Computed values

With r2SCAN, we obtain for Ti6MoNi5 in Immm an energy above hull of 45 meV/atom, a cohesive energy of 5.06 eV/atom, a states at Fermi level of 1.11 per eV per atom, an unenhanced Sommerfeld coefficient of 31.3 mJ/(mol K²) and a density of 6.81 g/cm³.
With r2SCAN, we obtain for Ca3Ni7Pd2 in R-3m an energy above hull of 63 meV/atom, a cohesive energy of 4.12 eV/atom, a states at Fermi level of 0.60 per eV per atom, an unenhanced Sommerfeld coefficient of 17.0 mJ/(mol K²) and a density of 6.84 g/cm³.